DFT results

When Ba$_{3}$CuZn$_{3}$ (C2/m) is calculated with DFT (r2SCAN), the energy above the hull (EAH) is 47 meV per atom, the atomisation energy per atom is 2.19 eV/atom, the total DOS at the Fermi energy is 0.68 per eV per atom, the γ$_{bare}$ is 11.20 mJ/(mol K²) and the calculated density is 5.18 g/cc.
When Pu$_{2}$Se$_{3}$ (Pnma) is calculated with r²SCAN+rVV10, the energy above the hull (EAH) is 0.0 meV per atom, the atomisation energy per atom is 5.03 eV/atom, the total DOS at the Fermi energy is 0.05 per eV per atom, the γ$_{bare}$ is 0.60 mJ/(mol K²), the calculated density is 9.41 g/cc and the spin-orbit-corrected formation energy per atom is -1.884 eV/atom.
We ran DFT (r2SCAN) on RuTa$_{3}$Ti$_{2}$ (P6$_{3}$/mmc) and found that its energy above the hull (EAH) is 186 meV per atom, its atomisation energy per atom is 6.70 eV/atom, its total DOS at the Fermi energy is 0.41 per eV per atom, its γ$_{bare}$ is 5.88 mJ/(mol K²), its calculated density is 11.49 g/cc and its spin-orbit-corrected formation energy per atom is -0.110 eV/atom.
When Cu15Zn4In (P4/mmm) is calculated with DFT (r2SCAN), the energy above the hull (EAH) is 15 meV per atom, the atomisation energy per atom is 3.39 eV/atom, the total DOS at the Fermi energy is 0.27 per eV per atom, the γ$_{bare}$ is 12.6 mJ/(mol K²) and the calculated density is 8.98 g/cc.
We ran DFT (r2SCAN) on Ba$_{2}$O$_{4}$Sb (I4/mmm) and found that its energy above the hull (EAH) is 115 meV per atom, its atomisation energy per atom is 4.93 eV/atom, its total DOS at the Fermi energy is 0.09 per eV per atom, its γ$_{bare}$ is 1.54 mJ/(mol K²), its calculated density is 6.34 g/cc and its spin-orbit-corrected formation energy per atom is -2.359 eV/atom.
When La2RhZn3 (Pmm2) is calculated with DFT (r2SCAN), the energy above the hull (EAH) is 40 meV per atom, the atomisation energy per atom is 3.46 eV/atom, the total DOS at the Fermi energy is 0.73 per eV per atom, the γ$_{bare}$ is 10.26 mJ/(mol K²) and the calculated density is 7.09 g/cc.
We ran DFT (r2SCAN) on HfRh$_{4}$Sc$_{5}$ (P4/mmm) and found that its energy above the hull (EAH) is 39 meV per atom, its atomisation energy per atom is 5.65 eV/atom, its total DOS at the Fermi energy is 0.53 per eV per atom, its γ$_{bare}$ is 12.5 mJ/(mol K²), its calculated density is 7.58 g/cc and its spin-orbit-corrected formation energy per atom is -0.825 eV/atom.
When La2FeC (Immm) is calculated with r²SCAN+rVV10, the energy above the hull (EAH) is 24 meV per atom, the atomisation energy per atom is 5.41 eV/atom, the total DOS at the Fermi energy is 0.56 per eV per atom, the γ$_{bare}$ is 5.28 mJ/(mol K²) and the calculated density is 5.65 g/cc.
We ran DFT (r2SCAN) on Pt$_{12}$TiZn$_{3}$ (P4/mmm) and found that its energy above the hull (EAH) is 2 meV per atom, its atomisation energy per atom is 5.36 eV/atom, its total DOS at the Fermi energy is 0.75 per eV per atom, its γ$_{bare}$ is 28.3 mJ/(mol K²), its calculated density is 18.1 g/cc and its spin-orbit-corrected formation energy per atom is -0.506 eV/atom.
We ran DFT (r2SCAN) on Al$_{2}$Au$_{2}$Sn (I4/mmm) and found that its energy above the hull (EAH) is 124 meV per atom, its atomisation energy per atom is 3.68 eV/atom, its total DOS at the Fermi energy is 0.38 per eV per atom, its γ$_{bare}$ is 4.50 mJ/(mol K²), its calculated density is 9.67 g/cc and its spin-orbit-corrected formation energy per atom is -0.242 eV/atom.
When Fe3Ni2 (R-3m) is calculated with DFT (r2SCAN), the energy above the hull (EAH) is 105 meV per atom, the atomisation energy per atom is 4.64 eV/atom, the total DOS at the Fermi energy is 1.00 per eV per atom, the γ$_{bare}$ is 11.85 mJ/(mol K²) and the calculated density is 8.29 g/cc.
When Ni$_{3}$O$_{16}$P$_{4}$Sn (Pm) is calculated with r²SCAN+U, the energy above the hull (EAH) is 98 meV per atom, the total DOS at the Fermi energy is 0.08 per eV per atom, the γ$_{bare}$ is 4.6 mJ/(mol K²), the calculated density is 4.21 g/cc and the spin-orbit-corrected formation energy per atom is -1.958 eV/atom.
We ran DFT (r2SCAN) on MoNb$_{5}$Ta$_{2}$ (I4/mmm) and found that its energy above the hull (EAH) is 28 meV per atom, its atomisation energy per atom is 6.74 eV/atom, its total DOS at the Fermi energy is 1.21 per eV per atom, its γ$_{bare}$ is 22.72 mJ/(mol K²), its calculated density is 10.84 g/cc and its spin-orbit-corrected formation energy per atom is -0.033 eV/atom.
When TaNi7Pt4 (P-1) is calculated with DFT (r2SCAN), the energy above the hull (EAH) is 76 meV per atom, the atomisation energy per atom is 5.49 eV/atom, the total DOS at the Fermi energy is 0.84 per eV per atom, the γ$_{bare}$ is 23.9 mJ/(mol K²), the calculated density is 14.81 g/cc and the spin-orbit-corrected formation energy per atom is -0.213 eV/atom.
When AuIn (phase not stated) is measured, the formation enthalpy is -10.8 kcal/mol, or -0.234 eV/atom (298.15 K). We ran DFT (r2SCAN) on AuIn (Pnma) and found that its energy above the hull (EAH) is 16 meV per atom, its atomisation energy per atom is 3.18 eV/atom, its total DOS at the Fermi energy is 0.28 per eV per atom, its γ$_{bare}$ is 1.32 mJ/(mol K²), its calculated density is 12.18 g/cc and its spin-orbit-corrected formation energy per atom is -0.271 eV/atom.
When AgSi$_{2}$Y (Cmcm) is calculated with DFT (r2SCAN), the energy above the hull (EAH) is 13 meV per atom, the atomisation energy per atom is 4.57 eV/atom, the total DOS at the Fermi energy is 0.23 per eV per atom, the γ$_{bare}$ is 2.16 mJ/(mol K²) and the calculated density is 5.62 g/cc.
When MgPd$_{8}$Pt$_{2}$ (C2/m) is calculated with DFT (r2SCAN), the energy above the hull (EAH) is 25 meV per atom, the atomisation energy per atom is 4.37 eV/atom, the total DOS at the Fermi energy is 1.32 per eV per atom, the γ$_{bare}$ is 34.1 mJ/(mol K²), the calculated density is 12.72 g/cc and the spin-orbit-corrected formation energy per atom is -0.201 eV/atom.
We ran DFT (r2SCAN) on CFe$_{2}$Ga$_{2}$Sc$_{2}$ (C2/m) and found that its energy above the hull (EAH) is 8 meV per atom, its atomisation energy per atom is 4.84 eV/atom, its total DOS at the Fermi energy is 0.40 per eV per atom, its γ$_{bare}$ is 6.65 mJ/(mol K²) and its calculated density is 5.61 g/cc.
When CaMg$_{3}$Sn$_{4}$Sr$_{2}$ (P-4m2) is calculated with DFT (r2SCAN), the energy above the hull (EAH) is 93 meV per atom, the atomisation energy per atom is 2.91 eV/atom, the total DOS at the Fermi energy is 0.29 per eV per atom, the γ$_{bare}$ is 6.8 mJ/(mol K²), the calculated density is 4.27 g/cc and the spin-orbit-corrected formation energy per atom is -0.525 eV/atom.
We ran DFT (r2SCAN) on AgCu$_{4}$Ti (F-43m) and found that its energy above the hull (EAH) is 42 meV per atom, its atomisation energy per atom is 3.89 eV/atom, its total DOS at the Fermi energy is 0.82 per eV per atom, its γ$_{bare}$ is 11.64 mJ/(mol K²) and its calculated density is 8.62 g/cc.
We ran r²SCAN+rVV10 on PtS$_{3}$Te$_{4}$Y$_{8}$ (R-3m) and found that its energy above the hull (EAH) is 34 meV per atom, its atomisation energy per atom is 5.58 eV/atom, its total DOS at the Fermi energy is 0.39 per eV per atom, its γ$_{bare}$ is 14.7 mJ/(mol K²), its calculated density is 6.16 g/cc and its spin-orbit-corrected formation energy per atom is -1.818 eV/atom.
We ran DFT (r2SCAN) on Zr4Sn (Imma) and found that its energy above the hull (EAH) is 105 meV per atom, its atomisation energy per atom is 5.44 eV/atom, its total DOS at the Fermi energy is 0.88 per eV per atom, its γ$_{bare}$ is 10.40 mJ/(mol K²), its calculated density is 7.20 g/cc and its spin-orbit-corrected formation energy per atom is -0.233 eV/atom.
When CsRb2NpCl8 (P2/m) is calculated with r²SCAN+rVV10, the energy above the hull (EAH) is 114 meV per atom, the atomisation energy per atom is 3.56 eV/atom, the total DOS at the Fermi energy is 0.47 per eV per atom, the γ$_{bare}$ is 13.2 mJ/(mol K²), the calculated density is 3.22 g/cc and the spin-orbit-corrected formation energy per atom is -2.065 eV/atom.
We ran DFT (r2SCAN) on CrPt$_{2}$Rh (I4/mmm) and found that its energy above the hull (EAH) is 47 meV per atom, its atomisation energy per atom is 5.33 eV/atom, its total DOS at the Fermi energy is 1.07 per eV per atom, its γ$_{bare}$ is 10.12 mJ/(mol K²), its calculated density is 15.7 g/cc and its spin-orbit-corrected formation energy per atom is -0.261 eV/atom.